{"formula": "PbSnO3/Sr0.5Pb0.5Sn0.25Ti0.75O3 interface, pseudomorphic on Sr0.5Pb0.5Sn0.25Ti0.75O3(001)", "xc": "a dielectric-dependent hybrid + spin-orbit coupling", "Ev(PbSnO3) - Ev(Sr0.5Pb0.5Sn0.25Ti0.75O3) [eV]": -0.264, "calculated band gap Eg of PbSnO3 [eV]": 3.228, "calculated band gap Eg of Sr0.5Pb0.5Sn0.25Ti0.75O3 [eV]": 2.756}
{"formula": "La3CuGeS7", "sg": "P63", "xc": "DFT (r2SCAN)", "frequency of the highest polar LO mode [1/cm]": 429}